r2SCAN+rVV10 predicts that an Ag(110) [Fm3̄m]/InGaP₂(100) [P4̄m2] [zincblende (110)] junction (remark: this method failed a lab check: work of separation) has an interfacial work of separation of 1.43 J m⁻². PBEsol gives GaAlN2 (P3m1) (at 3 GPa) a lattice parameter a of 3.131 Å, a lattice constant c of 5.070 Å, a density ρ of 4.812 g cm⁻³, a nearest-neighbor distance averaged over all atoms of 1.899 Å, a shortest center-to-vertex distance in the Al coordination polyhedron of 1.889 Å and a largest Al–ligand distance in the first coordination shell of 1.896 Å. r2SCAN+rVV10 predicts that triclinic Ag₃Br₆Rb (P1, #1) has a mean Bader charge on rubidium atoms of 0.86 e, a mean Bader charge on silver atoms of 0.61 e and a mean Bader charge on bromine atoms of -0.45 e. r2SCAN gives Na3VOS3 (Cmc21) a m*_DOS (electrons) of 7.9 mₑ, a NC (300 K) of 5.6e+20 cm^-3, a splitting between the lowest and second-lowest conduction bands of 0.00 eV, a valence-band hole effective mass of 4.6 mₑ, a valence-band density-of-states effective mass of 3.7 mₑ and a valence-band effective DOS at 300 K of 1.8e+20 cm^-3. r2SCAN gives Ir3Cu (C2/m) a mean interband ε″ (800–2500 nm) of 84. r2SCAN gives a neutral V_Ag center in orthorhombic AgGe₃Sr₂ (Fmmm, #69) (Ag-rich) an unrelaxed defect formation energy of 0.61 eV and a net moment change of 0.0 Bohr magnetons. r2SCAN+U predicts that rhombohedral CrF₆W (R3̄, #148) (for T = 600 K) has a κ_lat of 4.3 W m-1 K-1, a κL (isotopically pure) of 4.3 W m-1 K-1, a phonon thermal conductivity κph in grains of size 100 nm of 3.5 W m-1 K-1, a phonon thermal diffusivity Dph of 1.4 mm²/s, a CV/V of 3.03 MJ/(m³ K) and a heat-capacity-weighted anharmonic linewidth (% of frequency) of 5.1.